Simulation summary

HSE06 gives W on Nb's site in Sr2NbN3 (space group C2/c) a trap level E_t − E_v (+1/0) of 2.76 eV, a trap depth E_c − E_t (+1/0) of 0.60 eV, a trap level E_t − E_v (0/-1) of 3.17 eV and a trap depth E_c − E_t (0/-1) of 0.19 eV.
DD-RSH-CAM predicts that N(O) in Nb₄SnBa₆O₁₈ (space group R3̄m, rhombohedral) (site 18h at 0.16 0.84 0.69) (remark: further charges may be stable) has a trap level E_t − E_v (+2/0) of 2.37 eV, a trap depth E_c − E_t (+2/0) of 3.48 eV, a trap level E_t − E_v (0/-1) of 2.53 eV and a trap depth E_c − E_t (0/-1) of 3.33 eV.
r²SCAN+rVV10 with HSE06 band edges predicts that Ba on K's site in K2TeI6 (space group P21/c) (remark: further charges may be stable) has a trap level E_t − E_v (+1/0) of 1.40 eV and a trap depth E_c − E_t (+1/0) of 0.77 eV.
r²SCAN with HSE06 band edges gives Ba(K) in VK₃O₃S (space group P2₁/m, monoclinic) (site 2e at 0.26 0.25 0.5) (remark: further charges may be stable) a trap level E_t − E_v (+1/0) of 3.39 eV and a trap depth E_c − E_t (+1/0) of 0.95 eV.
HSE06 gives the N(O)–Ti(Hf) center in monoclinic hafnium(IV) oxide (space group P2₁/c, monoclinic) (remark: the host may rearrange around N_O–Ti_Hf(+5)) a trap level E_t − E_v (+5/+3) of 0.82 eV and a trap depth E_c − E_t (+5/+3) of 4.87 eV.
r²SCAN with HSE06 band edges gives Hᵢ in GeSiS₄ (space group I4̄, tetragonal) (remark: further charges may be stable) a trap level E_t − E_v (+1/-1) of 2.40 eV and a trap depth E_c − E_t (+1/-1) of 1.17 eV.
r2SCAN gives B(Be) in wurtzite beryllium monoxide (remark: B_Be(-4) can rearrange into a lower defect; B_Be(-4) may not be converged) a trap level E_t − E_v (-3/-4) of 7.85 eV.
HSE06 gives C(P) in Cu₂P₇ (space group C2/m, monoclinic) (site 8j at 0.12 0.34 0.17) a trap level E_t − E_v (0/-1) of 0.04 eV and a trap depth E_c − E_t (0/-1) of 1.24 eV.